First-principles data

## Ru2VGe in P4/mmm
r²SCAN results
magnetic moment: 0.00 μ_B/atom

## CsLi2TeI in I4mm
r²SCAN+rVV10 results
electron effective mass m*: 0.44 m_0